DFT results

According to r²SCAN+rVV10 with HSE06 band edges, V_Zn in ZnHgTe2 (P-4m2) (under the most favorable growth conditions for the defect) (remark: further charges may be stable) has a defect formation energy E^f for a mid-gap Fermi level of 0.56 eV.

At the r²SCAN with HSE06 band edges level, Mg_Al in Sr6YAlB6O18 (R-3) (under the most favorable growth conditions for the defect) (remark: further charges may be stable) shows a defect formation energy E^f for a mid-gap Fermi level of -1.16 eV.

According to r²SCAN with HSE06 band edges, interstitial S in Mg6SeS5 (C2/m) (in the growth that favours it most) (remark: further charges may be stable) has a defect formation energy E^f for a mid-gap Fermi level of 2.55 eV.

According to r²SCAN with HSE06 band edges, Zn_Si in wurtzite-kesterite ZnCu2SiS4 (under the most favorable growth conditions for the defect) (remark: further charges may be stable) has a defect formation energy E^f for a mid-gap Fermi level of 0.66 eV.